Computed values

Crystal & Space group & Functional & Result \\
\hline
Ti$_{10}$BSb$_{6}$ & P$\bar{3}$1m, No. 162 & r2SCAN meta-GGA & Fermi-level density of states 0.67 per eV per atom \\
BiCoRuO$_{6}$ & P312, No. 149 & r²SCAN+U & reflectance (λ = 450 nm) 22 %; reflectance (λ = 550 nm) 24 %; reflectance (λ = 633 nm) 38 %; reflectance (λ = 650 nm) 41 % \\